Y2Te5O13 (P-1) | G₀W₀@r2SCAN | theoretical excess of the least direct gap over the band gap by G0W0, before the exciton 0.07 eV